DFT results

SevenNet-0 (machine-learned potential) predicts that HgAlGaSe2 in No. 12 (remark: doubtful: it relaxed to a cell whose proportions differ from the given one's by over 8%) has a conventional cell volume of 628.8 Å³ and a number of atoms in the cell of 20. LAK predicts that B2 LiMg has a unit cell volume of 40.51 Å³ and a number of atoms in the cell of 2.